First-principles data

Ba2SrCaSe4 (P2/m), at 300 K by r2SCAN+rVV10 => ω at 50% κ_ph accumulation 46 cm^-1, ω at 90% κ_ph accumulation 99 cm^-1
Na4Ga3Ge3O12Br sodalite, at 600 kelvin by DFT (r2SCAN) => ω at 50% κ_ph accumulation 33 cm^-1, ω at 90% κ_ph accumulation 105 cm^-1